Simulation summary

* ordered CaZr₀.₅Ti₀.₅GeO₅ (space group P1̄, No. 2): DFT-r2SCAN rms atomic displacement of calcium per Cartesian direction at 0 K 0.053 angstrom, rms atomic displacement of zirconium per Cartesian direction at 0 K 0.034 angstrom, rms atomic displacement of titanium per Cartesian direction at 0 K 0.040 angstrom, rms atomic displacement of germanium per Cartesian direction at 0 K 0.035 angstrom, rms atomic displacement of oxygen per Cartesian direction at 0 K 0.057 angstrom
* La₂BaO₄ (space group Fd3̄m, No. 227): DFT-r2SCAN rms atomic displacement of barium per Cartesian direction at 0 K 0.038 angstrom, rms atomic displacement of lanthanum per Cartesian direction at 0 K 0.034 angstrom, rms atomic displacement of oxygen per Cartesian direction at 0 K 0.063 angstrom
* Ba₂CdB₂O₆ (space group C2/m, No. 12): DFT-r2SCAN rms atomic displacement of barium per Cartesian direction at 0 K 0.037 angstrom, rms atomic displacement of cadmium per Cartesian direction at 0 K 0.038 angstrom, rms atomic displacement of boron per Cartesian direction at 0 K 0.054 angstrom, rms atomic displacement of oxygen per Cartesian direction at 0 K 0.062 angstrom
* double perovskite MgCa₂TeO₆: DFT-r2SCAN rms atomic displacement of calcium per Cartesian direction at 0 K 0.048 angstrom, rms atomic displacement of magnesium per Cartesian direction at 0 K 0.049 angstrom, rms atomic displacement of tellurium per Cartesian direction at 0 K 0.027 angstrom, rms atomic displacement of oxygen per Cartesian direction at 0 K 0.056 angstrom
* LaTaON2 (space group Pmc21): DFT-r2SCAN rms atomic displacement of lanthanum per Cartesian direction at 0 K 0.035 angstrom, rms atomic displacement of tantalum per Cartesian direction at 0 K 0.027 angstrom, rms atomic displacement of oxygen per Cartesian direction at 0 K 0.055 angstrom, rms atomic displacement of nitrogen per Cartesian direction at 0 K 0.059 angstrom